Calculated properties

[LDA] As₄Ba₃Mg₂ (space group C2/m) (remark: doubtful: it includes the strain energy of another functional's geometry): formation energy = -1.01 eV/atom
[r2SCAN] RbLuO2 (space group R-3m): formation energy = -2.95 eV/atom
[vdW-DF-cx] Pd₂RuV (space group P4/mmm) (remark: doubtful: it includes the strain energy of another functional's geometry): formation energy = -0.14 eV/atom
[r2SCAN+rVV10] C₁₀H₂₄CuN₄O₁₄ (space group P1̄): formation energy = -0.73 eV/atom
[r2SCAN+rVV10] Br₆CaCsIn (space group P312): formation energy = -1.66 eV/atom
[r2SCAN] Ba₃BeN₂O (space group P4/mmm): formation energy = -1.39 eV/atom
[r2SCAN] orthorhombic neodymium gallium oxide: formation energy = -2.93 eV/atom
[r2SCAN] Ag2Zn2ThSiO4(AsO4)2 (space group C2/c): formation energy = -1.91 eV/atom
[r2SCAN] Ba₂Nb₂O₁₀Te (space group Pbca): formation energy = -2.69 eV/atom
[HSE06] Co₃GeLa₂ (space group R3̄m): formation energy = 0.08 eV/atom
[r2SCAN+rVV10] BiBr₂GdO₂ (space group P4mm): formation energy = -2.25 eV/atom
[r2SCAN] Ge₅Si₂Y₄ (space group P2/m): formation energy = -0.72 eV/atom
[AM05] LaPb₃Pt (space group I4mm): formation energy = -0.33 eV/atom
[PET-OMat-S (machine-learned potential)] AgAl₈IrPt₄ (space group P2/m): formation energy = -0.84 eV/atom
[r2SCAN+U] BaClFMnO₄P (space group P2₁/c): formation energy = -2.79 eV/atom
[PBEsol] BaNbNO2 (space group P4mm): formation energy = -2.35 eV/atom
[r2SCAN] Hf₃Si₄Zr (space group Pm): formation energy = -0.89 eV/atom
[SevenNet-l3i5 (machine-learned potential)] Ge₂NiPd₂Ti (space group P4̄m2): formation energy = -0.51 eV/atom
[r2SCAN] Ag₂Au₄Pd₅ (space group P1̄): formation energy = -0.11 eV/atom
[SevenNet-0 (machine-learned potential)] Ba₂GaInO₅ (space group Ima2): formation energy = -2.24 eV/atom
[LDA] CaBi2 (space group Cmcm): formation energy = -0.64 eV/atom
[r2SCAN] Cu₃Sn (space group I4/mmm): formation energy = 0.07 eV/atom; vs measured: Cu3Sn (phase not stated): formation enthalpy -8 kcal/mol (298 K)
[r2SCAN] BaCa₄Sr₈ (space group I4/m): formation energy = 0.01 eV/atom
[r2SCAN] LaMgZr₂ (space group P4mm): formation energy = 0.05 eV/atom
[r2SCAN] CuPdScY (space group F4̄3m): formation energy = -0.54 eV/atom
[r2SCAN] Sc11Rh4Al9 (space group Cmmm): formation energy = -0.71 eV/atom
[r2SCAN+rVV10] AgHI (space group C2/m): formation energy = -0.16 eV/atom
[LDA] AgCdPS₄ (space group I4̄) (remark: doubtful: it includes the strain energy of another functional's geometry): formation energy = -0.37 eV/atom
[r2SCAN] AuPdSn₄ (space group P2₁/c): formation energy = -0.15 eV/atom
[r2SCAN+rVV10] B₂C₆F₈O₆Ru (space group I4/m): formation energy = -1.76 eV/atom
[HSE06] BaN₂Zr (space group P4/nmm): formation energy = -1.38 eV/atom
[r2SCAN+rVV10] HgVSeS (space group R3m): formation energy = -0.70 eV/atom